{"compound": "D022 Al3Nb", "space_group": "I4/mmm, No. 139", "method": "DFT-HSE06", "conventional cell volume (8 atoms) [Å³]": 125.8}
{"compound": "Mo2NiRu", "space_group": "P4/mmm, No. 123", "method": "DFT-r2SCAN", "conventional cell volume [Å³]": 55.02, "number of atoms in the cell": 4, "volume per atom [Å³]": 13.76}
{"compound": "B2CPmPt2", "space_group": "I4/mmm, No. 139", "method": "DFT-r2SCAN", "conventional cell volume [Å³]": 315.8, "number of atoms in the cell": 24}
{"compound": "Cd2Hg4S5Se", "space_group": "Cm, No. 8", "method": "MACE-MPA-0+D3(BJ) (machine-learned potential)", "conventional cell volume [Å³]": 633.6, "number of formula units Z": 2}
{"compound": "HfPt2Y", "space_group": "P4/mmm, No. 123", "method": "MACE-MPA-0 (machine-learned potential)", "conventional cell volume (Z = 1) [Å³]": 80.60}
{"compound": "C5Si4Ti", "space_group": "I-4, No. 82", "method": "WC", "conventional cell volume [Å³]": 217.9, "number of formula units Z": 2, "volume per atom [Å³]": 10.89}
{"compound": "HgBeTe2", "space_group": "I-42d", "method": "DFT-r2SCAN", "conventional cell volume (16 atoms) [Å³]": 450.9, "volume per atom [Å³]": 28.18}
{"compound": "CdI2-type Se2Zr", "method": "rVV10", "conventional cell volume [Å³]": 78.45, "number of atoms in the cell": 3}